DFT results

tetragonal Sr2RuNbO6 (space group I4/m) by DFT (PBEsol) → volume of the unit cell (20 atoms) 246.7 Å³
monoclinic Lu2Pt2Al (space group C2/m) by DFT (PBEsol) → cell volume (10 atoms) 194.0 Å³, volume per atom 19.40 Å³
B5P2AsSb2 (space group C2) by r2SCAN meta-GGA → unit cell volume (Z = 2) 287.3 Å³
monoclinic OsRh6Ir4 (space group C2/m) by r2SCAN meta-GGA → unit cell volume (Z = 2) 306.2 Å³
orthorhombic TaWMo2As4 (space group Amm2) by DFT-LDA → volume of the conventional unit cell 255.2 Å³, number of atoms in the cell 16
CaPdAgSi2 (space group I-4m2) by PET-OMAD-S (machine-learned potential) → volume of the unit cell 176.7 Å³, number of formula units Z 2
VNbO4 (space group I41md) by PET-OMat-S (machine-learned potential) → unit cell volume (24 atoms) 279.5 Å³, volume per atom 11.65 Å³
Z phase (NbCrN) by DFT (PBEsol) → unit cell volume 65.21 Å³, number of formula units Z 2
tetragonal Pt5AlSb (space group P4/mmm) by r2SCAN meta-GGA → volume of the unit cell 116.8 Å³, number of atoms in the cell 7, volume per atom 16.68 Å³
orthorhombic ordered KAuSe0.5S1.5 (space group Amm2) by r2SCAN meta-GGA → cell volume V (16 atoms) 410.0 Å³
monoclinic Sr2Cu2O3 (space group C2/m) by HSE06 hybrid DFT → unit cell volume (Z = 2) 259.0 Å³
rhombohedral CrIr3 (space group R-3m) by r2SCAN meta-GGA → volume of the unit cell (hexagonal axes, Z = 3) 165.4 Å³
Sc2TeSe (space group P-6m2) by PET-OMat-S (machine-learned potential) → cell volume 92.88 Å³, number of atoms in the cell 4
FeNiB2 (space group Pmc21) by DFT-LDA → conventional cell volume 60.24 Å³, number of atoms in the cell 8, volume per atom 7.530 Å³
PbCdSe2 (space group R-3m) by SevenNet-0 (machine-learned potential) → volume of the conventional unit cell (hexagonal axes) 641.0 Å³, number of atoms in the cell 24
rhombohedral Rb2BaSi2Te2O12 (space group R-3) by r²SCAN+rVV10 → cell volume (hexagonal axes) 807.7 Å³, number of atoms in the cell 57, volume per atom 14.17 Å³
orthorhombic C5H7Br2N5 (space group Pnma) by SevenNet-0+D3(BJ) (machine-learned potential) → volume of the conventional unit cell (Z = 4) 876.2 Å³
Hf4InGaN2 (space group P-6m2) by HSE06 hybrid DFT → unit cell volume 128.8 Å³, number of formula units Z 1
CaCe(PO4)2 (space group I-4m2) by r²SCAN+rVV10 → cell volume V 293.8 Å³, number of formula units Z 2
hexagonal Ta2BS (space group P63/mmc) by r2SCAN meta-GGA → unit cell volume (8 atoms) 112.2 Å³
monoclinic Fe3CoPt4Ni6 (space group Pm) by EAM (force field) → unit cell volume (14 atoms) 168.1 Å³
LuPtSi (space group Pnma) by r2SCAN meta-GGA → unit cell volume (12 atoms) 212.5 Å³
Ti2CSn (space group R-3m) by optB86b-vdW → unit cell volume (hexagonal axes) 179.8 Å³, number of formula units Z 3, volume per atom 14.98 Å³
hexagonal CrMoB4 (space group P6/mmm) by r2SCAN meta-GGA (remark: doubtful) → cell volume 99.97 Å³, number of atoms in the cell 12